{"compound": "cesium rubidium manganese fluoride CsRbMnF5", "space_group": "Pmmm, no. 47", "method": "HSE", "sizes of the largest moments within atomic spheres (Mn) [μB]": 3.29}
{"compound": "barium arsenide Ba5As2", "space_group": "C2/c, no. 15", "method": "HSE", "sizes of the largest moments within atomic spheres (Ba) [μB]": 0.14}
{"compound": "TaMoSe2S2", "space_group": "P-6m2, no. 187", "method": "HSE", "sizes of the largest moments within atomic spheres (Ta) [μB]": 0.35}
{"compound": "strontium yttrium cobalt oxide Sr2YCoO6", "space_group": "I4/mmm, no. 139", "method": "HSE", "sizes of the largest moments within atomic spheres (Co) [μB]": 1.76, "sizes of the largest moments within atomic spheres (O) [μB]": 0.10}
{"compound": "C26H16CuN4O4", "space_group": "P-1, no. 2", "method": "HSE", "sizes of the largest moments within atomic spheres (Cu) [μB]": 0.72}
{"compound": "AgNi2AsO6", "space_group": "R3, no. 146", "method": "HSE", "sizes of the largest moments within atomic spheres (Ni) [μB]": 1.71, "sizes of the largest moments within atomic spheres (Ag) [μB]": 0.67, "sizes of the largest moments within atomic spheres (O) [μB]": 0.26}
{"compound": "lithium cobalt iron oxide LiCoFeO4", "space_group": "Imma, no. 74", "method": "HSE", "sizes of the largest moments within atomic spheres (Fe) [μB]": 1.89}
{"compound": "CrOF", "space_group": "P2_1/c, no. 14", "method": "HSE", "sizes of the largest moments within atomic spheres (Cr) [μB]": 2.37}
{"compound": "babingtonite (Ca2Fe2Si5O14(OH))", "method": "HSE", "sizes of the largest moments within atomic spheres (Fe) [μB]": 4.05, "sizes of the largest moments within atomic spheres (O) [μB]": 0.10}
{"compound": "sodium strontium fluoride NaSr4F10", "space_group": "C2/m, no. 12", "method": "HSE", "sizes of the largest moments within atomic spheres (F) [μB]": 0.48}
{"compound": "barium bismuth iron oxide Ba3Bi2FeO9", "space_group": "P-3m1, no. 164", "method": "HSE", "sizes of the largest moments within atomic spheres (Fe) [μB]": 3.96}
{"compound": "chromium vanadium oxide CrV2O4", "space_group": "I4_1/a, no. 88", "method": "HSE", "sizes of the largest moments within atomic spheres (Cr) [μB]": 3.11, "sizes of the largest moments within atomic spheres (V) [μB]": 1.58}
{"compound": "Cs3PtO4", "space_group": "I4/mmm", "method": "HSE", "sizes of the largest moments within atomic spheres (Pt) [μB]": 0.90, "sizes of the largest moments within atomic spheres (O) [μB]": 0.40}
{"compound": "Cs2SrCuBr6", "space_group": "P4/mmm", "method": "HSE", "sizes of the largest moments within atomic spheres (Cu) [μB]": 0.60}
{"compound": "Cs2TlRuI6", "space_group": "R-3", "method": "HSE", "sizes of the largest moments within atomic spheres (Ru) [μB]": 0.89}
{"compound": "strontium calcium manganese oxide Sr2CaMnO6", "space_group": "Pm, no. 6", "method": "HSE", "sizes of the largest moments within atomic spheres (Mn) [μB]": 2.51, "sizes of the largest moments within atomic spheres (O) [μB]": 0.47}
{"compound": "bismuth nickel rhodium oxide BiNiRhO6", "space_group": "P4_2nm, no. 102", "method": "HSE", "sizes of the largest moments within atomic spheres (Ni) [μB]": 1.69, "sizes of the largest moments within atomic spheres (Rh) [μB]": 0.92, "sizes of the largest moments within atomic spheres (O) [μB]": 0.15}
{"compound": "manganese tin fluoride MnSnF6", "space_group": "P312, no. 149", "method": "HSE", "sizes of the largest moments within atomic spheres (Mn) [μB]": 4.30}
{"compound": "Ba2FeCl6", "space_group": "P21/c", "method": "HSE", "sizes of the largest moments within atomic spheres (Fe) [μB]": 3.60}
{"compound": "CaFeO(AsO4)", "space_group": "P212121", "method": "HSE", "sizes of the largest moments within atomic spheres (Fe) [μB]": 3.88}
{"compound": "barium gold selenide Ba4AuSe3", "space_group": "Pm-3m, no. 221", "method": "HSE", "sizes of the largest moments within atomic spheres (Au) [μB]": 0.12}
{"compound": "CsMnSbCl6", "space_group": "P312, no. 149", "method": "HSE", "sizes of the largest moments within atomic spheres (Mn) [μB]": 4.51}
{"compound": "scandium titanium vanadium oxide ScTiV2O6", "space_group": "R3, no. 146", "method": "HSE", "sizes of the largest moments within atomic spheres (V) [μB]": 2.03}
{"compound": "sodium manganese gallium oxide Na2MnGa2O6", "space_group": "C2/m, no. 12", "method": "HSE", "sizes of the largest moments within atomic spheres (Mn) [μB]": 2.71}
{"compound": "barium lanthanum cobalt oxide BaLa2Co3O9", "space_group": "P-3, no. 147", "method": "HSE", "sizes of the largest moments within atomic spheres (Co) [μB]": 1.93, "sizes of the largest moments within atomic spheres (O) [μB]": 0.14}
{"compound": "Ni2P2O7", "space_group": "C2/m, no. 12", "method": "HSE", "sizes of the largest moments within atomic spheres (Ni) [μB]": 1.75}
{"compound": "europium cobalt oxide Eu2Co3O8", "space_group": "C2/m, no. 12", "method": "HSE", "sizes of the largest moments within atomic spheres (Eu) [μB]": 5.84, "sizes of the largest moments within atomic spheres (Co) [μB]": 0.95}
{"compound": "rubidium calcium manganese chloride RbCaMnCl5", "space_group": "C2/c, no. 15", "method": "HSE", "sizes of the largest moments within atomic spheres (Mn) [μB]": 4.36}
{"compound": "KCdCrF6", "space_group": "P-31c", "method": "HSE", "sizes of the largest moments within atomic spheres (Cr) [μB]": 2.44}
{"compound": "yttrium indium titanium telluride Y3In3TiTe8", "space_group": "R-3m, no. 166", "method": "HSE", "sizes of the largest moments within atomic spheres (Ti) [μB]": 0.88}
{"compound": "MnTiGeO6", "space_group": "P4_2nm, no. 102", "method": "HSE", "sizes of the largest moments within atomic spheres (Mn) [μB]": 2.63}